DFT results

DFT (PBE) run on BaTaIr5B2 (P4/mmm, #123) finished: magnetic moment per formula unit = 0.00 μB
DFT (r2SCAN) run on Fe2SiO4 (Pnma, #62) (remark: in its own antiferromagnetic order) finished: net moment = 0.00 μB/formula unit
DFT (r2SCAN) run on VRh (Cmmm, #65) (remark: the magnetic order is undecided) finished: M_tot = 0.00 μB per formula unit
r²SCAN+U run on Sr2FeGaO5 (Cmc21, #36) finished: total magnetization per formula unit = 0.00 μB
DFT (r2SCAN) run on Ti9Ta3Sn6C8 (Pm, #6) finished: magnetic moment = 0.00 μB per formula unit
DFT (r2SCAN) run on Ca3Ni2O7 (Cmc21, #36) finished: net moment = 0.00 μB/formula unit
DFT (r2SCAN) run on Cd2TiGeO6 (P21/c, #14) finished: magnetic moment = 0.00 μB/formula unit
DFT (r2SCAN) run on Pd2Al2O7 (C2/m, #12) finished: total spin moment = 0.00 μB per formula unit
DFT (r2SCAN) run on Sc4NiPt3 (Im-3m, #229) finished: total spin moment per formula unit = 0.00 μB
DFT (r2SCAN) run on double perovskite LiLa2TaO6 finished: net moment per formula unit = 0.00 μB
DFT (r2SCAN) run on Y3Ir2Si2 (Pbcm) finished: net moment per formula unit = 0.53 μB
DFT (PBE) run on TiCoGe (P-62m, #189) finished: net magnetic moment = 0.09 μB/formula unit